Simulation summary

HSE06 predicts that LaCo2SnSi (I4mm) (on the lattice of LaCo2SiGe) has a lowest optical phonon at the zone centre (negative if imaginary) of 155.6 cm⁻¹.